| compound | symmetry | theory | remark | result | lab value |
|---|---|---|---|---|---|
| RhI3 | C2/m | r2SCAN shifted to the HSE06 gap with spin–orbit coupling | - | refractive index extrapolated to infinite wavelength 2.89; electronic part of the relative permittivity (εel) 8.36; refractive index at a wavelength of 589 nm 3.92; long-wavelength birefringence 0.239; birefringence value (Δn) at λ = 589 nm 0.409; energy at which direct absorption first reaches 1 per micrometre 1.84 eV | - |
| Na3Rh3TiS8 | R-3m, #166 | r2SCAN shifted to the HSE06 gap | - | refractive index extrapolated to infinite wavelength 2.93; electronic part of the relative permittivity (εel) 8.58; refractive index at a wavelength of 589 nm 4.09; long-wavelength birefringence 0.605; birefringence value (Δn) at λ = 589 nm 1.796; energy at which direct absorption first reaches 1 per micrometre 2.01 eV | - |
| 39H-SiC | P3m1 | r2SCAN shifted to the HSE06 gap | - | refractive index extrapolated to infinite wavelength 2.50; electronic part of the relative permittivity (εel) 6.24; refractive index at a wavelength of 589 nm 2.57; long-wavelength birefringence 0.037; birefringence value (Δn) at λ = 589 nm 0.045; Abbe no. 31 | SiC (4H, P63mc): refractive index = 2.7; SiC (phase not stated): electronic permittivity = 6.7 (table mostly at 300 K), size of the birefringence = 0.043 (visible) |
| spinel Dy2CdS4 | - | r2SCAN+rVV10 shifted to the HSE06 gap | 4f levels left out | refractive index extrapolated to infinite wavelength 2.35; electronic part of the relative permittivity (εel) 5.54; refractive index at a wavelength of 589 nm 2.52; energy at which direct absorption first reaches 1 per micrometre 3.14 eV; calculated offset of the absorption onset above the band gap 1.12 eV; energy at which direct absorption first reaches 10 per micrometre 3.77 eV | - |
| tetragonal LiMnO2 | I4_1/amd, #141 | r2SCAN+U shifted to the HSE06 gap | - | refractive index extrapolated to infinite wavelength 2.04; electronic part of the relative permittivity (εel) 4.15; refractive index at a wavelength of 589 nm 2.10; long-wavelength birefringence 0.303; birefringence value (Δn) at λ = 589 nm 0.336; Abbe no. 23 | - |
| C12H12N2O8U | P-1, #2 | r2SCAN+rVV10 shifted to the HSE06 gap | - | refractive index extrapolated to infinite wavelength 1.78; electronic part of the relative permittivity (εel) 3.16; refractive index at a wavelength of 589 nm 1.82; long-wavelength birefringence 0.291; birefringence value (Δn) at λ = 589 nm 0.329; Abbe no. 28 | - |
| CsMnCl3·2H2O | Pcca, #54 | r2SCAN+U shifted to the HSE06 gap | - | refractive index extrapolated to infinite wavelength 1.64; electronic part of the relative permittivity (εel) 2.70; refractive index at a wavelength of 589 nm 1.66; long-wavelength birefringence 0.061; birefringence value (Δn) at λ = 589 nm 0.064; Abbe no. 48 | - |
| Na6ZnF8 | Fm-3m, #225 | r2SCAN shifted to the HSE06 gap | - | refractive index extrapolated to infinite wavelength 1.34; electronic part of the relative permittivity (εel) 1.80; refractive index at a wavelength of 589 nm 1.35; Abbe no. 99; energy at which direct absorption first reaches 1 per micrometre 8.56 eV; calculated offset of the absorption onset above the band gap 1.16 eV | - |
| AuU(PO4)2 | C2/m, #12 | r2SCAN+U shifted to the HSE06 gap | - | refractive index extrapolated to infinite wavelength 1.78; electronic part of the relative permittivity (εel) 3.16; refractive index at a wavelength of 589 nm 1.87; long-wavelength birefringence 0.086; birefringence value (Δn) at λ = 589 nm 0.160; energy at which direct absorption first reaches 1 per micrometre 2.62 eV | - |
| GeV2O6 | P-1, #2 | r2SCAN+U shifted to the HSE06 gap | - | refractive index extrapolated to infinite wavelength 2.28; electronic part of the relative permittivity (εel) 5.21; refractive index at a wavelength of 589 nm 2.43; long-wavelength birefringence 0.500; birefringence value (Δn) at λ = 589 nm 0.655; energy at which direct absorption first reaches 1 per micrometre 2.57 eV | - |
| Sr2CrRuO6 | C2/m | r2SCAN+U shifted to the HSE06 gap | - | refractive index extrapolated to infinite wavelength 2.58; electronic part of the relative permittivity (εel) 6.68; refractive index at a wavelength of 589 nm 3.08; long-wavelength birefringence 0.011; birefringence value (Δn) at λ = 589 nm 0.023; energy at which direct absorption first reaches 1 per micrometre 2.30 eV | - |
| Fr2NbF6 | C2/m | r2SCAN shifted to the HSE06 gap | - | refractive index extrapolated to infinite wavelength 1.57; electronic part of the relative permittivity (εel) 2.46; refractive index at a wavelength of 589 nm 1.59; long-wavelength birefringence 0.022; birefringence value (Δn) at λ = 589 nm 0.029; energy at which direct absorption first reaches 1 per micrometre 2.37 eV | - |
| Mg3B7O13F boracite | - | r2SCAN shifted to the HSE06 gap | - | refractive index extrapolated to infinite wavelength 1.58; electronic part of the relative permittivity (εel) 2.50; refractive index at a wavelength of 589 nm 1.59; long-wavelength birefringence 0.020; birefringence value (Δn) at λ = 589 nm 0.020; Abbe no. 99 | - |
| CsPO2N2H4 | P4_32_12, #96 | r2SCAN shifted to the HSE06 gap | - | refractive index extrapolated to infinite wavelength 1.61; electronic part of the relative permittivity (εel) 2.59; refractive index at a wavelength of 589 nm 1.62; long-wavelength birefringence 0.010; birefringence value (Δn) at λ = 589 nm 0.010; Abbe no. 67 | - |
| Ca2ZrMoO6 | P-1 | r2SCAN+U shifted to the HSE06 gap | - | refractive index extrapolated to infinite wavelength 2.18; electronic part of the relative permittivity (εel) 4.77; refractive index at a wavelength of 589 nm 2.27; long-wavelength birefringence 0.072; birefringence value (Δn) at λ = 589 nm 0.089; energy at which direct absorption first reaches 1 per micrometre 3.27 eV | - |
| Cs3Rb2InCl6 | C2/m, #12 | r2SCAN+rVV10 shifted to the HSE06 gap | - | refractive index extrapolated to infinite wavelength 1.67; electronic part of the relative permittivity (εel) 2.78; refractive index at a wavelength of 589 nm 1.70; long-wavelength birefringence 0.003; birefringence value (Δn) at λ = 589 nm 0.002; Abbe no. 27 | - |
| CsHgCl3 | P32 | r2SCAN+rVV10 shifted to the HSE06 gap | - | refractive index extrapolated to infinite wavelength 1.90; electronic part of the relative permittivity (εel) 3.61; refractive index at a wavelength of 589 nm 1.98; long-wavelength birefringence 0.002; birefringence value (Δn) at λ = 589 nm 0.003; energy at which direct absorption first reaches 1 per micrometre 2.75 eV | CsHgCl3 (phase not stated): refractive index = 1.792, size of the birefringence = 0.002 (at 589 nm) |
| ZnSn2Se4 | C2, #5 | r2SCAN+rVV10 shifted to the HSE06 gap | - | refractive index extrapolated to infinite wavelength 3.36; electronic part of the relative permittivity (εel) 11.3; refractive index at a wavelength of 589 nm 2.42; long-wavelength birefringence 1.356; birefringence value (Δn) at λ = 589 nm 1.690; energy at which direct absorption first reaches 1 per micrometre 1.26 eV | - |
| mullite-type Bi2Ga2Al2O9 | - | r2SCAN shifted to the HSE06 gap | - | refractive index extrapolated to infinite wavelength 2.00; electronic part of the relative permittivity (εel) 3.99; refractive index at a wavelength of 589 nm 2.04; long-wavelength birefringence 0.045; birefringence value (Δn) at λ = 589 nm 0.045; Abbe no. 29 | - |
| Ra2MnUO6 | Fm-3m | r2SCAN+U shifted to the HSE06 gap | - | refractive index extrapolated to infinite wavelength 2.12; electronic part of the relative permittivity (εel) 4.49; refractive index at a wavelength of 589 nm 2.19; energy at which direct absorption first reaches 1 per micrometre 3.37 eV; calculated offset of the absorption onset above the band gap 0.86 eV; energy at which direct absorption first reaches 10 per micrometre 4.11 eV | - |
| BiSc3S6 | P21/m | r2SCAN shifted to the HSE06 gap with spin–orbit coupling | - | refractive index extrapolated to infinite wavelength 3.00; electronic part of the relative permittivity (εel) 9.02; refractive index at a wavelength of 589 nm 3.47; long-wavelength birefringence 0.075; birefringence value (Δn) at λ = 589 nm 0.149; energy at which direct absorption first reaches 1 per micrometre 2.25 eV | - |
| Na2Y2NpS6 | C2/m, #12 | r2SCAN+rVV10 shifted to the HSE06 gap | - | refractive index extrapolated to infinite wavelength 2.18; electronic part of the relative permittivity (εel) 4.75; refractive index at a wavelength of 589 nm 2.27; long-wavelength birefringence 0.163; birefringence value (Δn) at λ = 589 nm 0.195; Abbe no. 17 | - |
| Ca2MnSe3 | Pnma, #62 | r2SCAN shifted to the HSE06 gap | - | refractive index extrapolated to infinite wavelength 2.39; electronic part of the relative permittivity (εel) 5.69; refractive index at a wavelength of 589 nm 2.54; long-wavelength birefringence 0.017; birefringence value (Δn) at λ = 589 nm 0.016; energy at which direct absorption first reaches 1 per micrometre 3.09 eV | - |
| Cu5Sc5O13 | P1 | r2SCAN shifted to the HSE06 gap | - | refractive index extrapolated to infinite wavelength 2.99; electronic part of the relative permittivity (εel) 8.95; refractive index at a wavelength of 589 nm 2.26; long-wavelength birefringence 0.701; birefringence value (Δn) at λ = 589 nm 0.525; energy at which direct absorption first reaches 1 per micrometre 0.89 eV | - |
| Mn(SCN)2 | C2/m, #12 | r2SCAN+rVV10 shifted to the HSE06 gap | - | refractive index extrapolated to infinite wavelength 2.02; electronic part of the relative permittivity (εel) 4.07; refractive index at a wavelength of 589 nm 2.09; long-wavelength birefringence 0.708; birefringence value (Δn) at λ = 589 nm 0.802; Abbe no. 19 | - |
| ZnCoSi2O6 | Pbca | r2SCAN+U shifted to the HSE06 gap | - | refractive index extrapolated to infinite wavelength 1.74; electronic part of the relative permittivity (εel) 3.02; refractive index at a wavelength of 589 nm 1.76; long-wavelength birefringence 0.012; birefringence value (Δn) at λ = 589 nm 0.013; Abbe no. 60 | - |
| Li2BeB2O5 | C2/c, #15 | r2SCAN shifted to the HSE06 gap | - | refractive index extrapolated to infinite wavelength 1.58; electronic part of the relative permittivity (εel) 2.51; refractive index at a wavelength of 589 nm 1.60; long-wavelength birefringence 0.090; birefringence value (Δn) at λ = 589 nm 0.092; Abbe no. 79 | - |
| BaPb2BrF5 | P4/nmm, #129 | r2SCAN shifted to the HSE06 gap | - | refractive index extrapolated to infinite wavelength 1.89; electronic part of the relative permittivity (εel) 3.57; refractive index at a wavelength of 589 nm 1.94; long-wavelength birefringence 0.036; birefringence value (Δn) at λ = 589 nm 0.044; Abbe no. 26 | - |
| Na3Y3HfS8 | R-3m, #166 | r2SCAN shifted to the HSE06 gap | - | refractive index extrapolated to infinite wavelength 2.25; electronic part of the relative permittivity (εel) 5.07; refractive index at a wavelength of 589 nm 2.37; long-wavelength birefringence 0.155; birefringence value (Δn) at λ = 589 nm 0.197; Abbe no. 13 | - |
| Ba3CaPdO6 | R-3c, #167 | r2SCAN shifted to the HSE06 gap | - | refractive index extrapolated to infinite wavelength 2.15; electronic part of the relative permittivity (εel) 4.62; refractive index at a wavelength of 589 nm 2.24; long-wavelength birefringence 0.060; birefringence value (Δn) at λ = 589 nm 0.073; Abbe no. 17 | - |
| Ni2O(BO3) | Pnma | r2SCAN+U shifted to the HSE06 gap | - | refractive index extrapolated to infinite wavelength 2.85; electronic part of the relative permittivity (εel) 8.14; refractive index at a wavelength of 589 nm 2.21; long-wavelength birefringence 1.284; birefringence value (Δn) at λ = 589 nm 0.321; energy at which direct absorption first reaches 1 per micrometre 1.44 eV | - |
| scheelite-type KIO4 | - | r2SCAN shifted to the HSE06 gap | - | refractive index extrapolated to infinite wavelength 1.72; electronic part of the relative permittivity (εel) 2.95; refractive index at a wavelength of 589 nm 1.75; long-wavelength birefringence 0.010; birefringence value (Δn) at λ = 589 nm 0.009; Abbe no. 32 | refractive index = 1.6205 (tetragonal, at 589 nm) |